According to BLYP, MnAl3 (P42/mnm, no. 136) (remark: other calculations of this phase find no net moment) has a magnetic moment per formula unit of 0.98 μB. According to r2SCAN+rVV10, HgSbO3 (P-31m) has a magnetic moment per formula unit of 0.00 μB. At the DFT (r2SCAN) level, Sr4Pd5As3 (P-6m2, no. 187) shows a magnetic moment per formula unit of 0.00 μB. According to BLYP, Ag2CrO2 (P-3m1, no. 164) has a magnetic moment per formula unit of 2.71 μB. At the DFT (PBEsol) level, Fe3C (R-3c) shows a magnetic moment per formula unit of 5.16 μB. At the hybrid DFT (HSE06) level, Rb2Hf3O6(O2) (C2/m) shows a magnetic moment per formula unit of 0.00 μB. According to r2SCAN+U, Rb2LiVO4 (F-43m, no. 216) has a magnetic moment per formula unit of 0.00 μB. According to r2SCAN+rVV10, MgIn2SiP4 (I-4) has a magnetic moment per formula unit of 0.00 μB.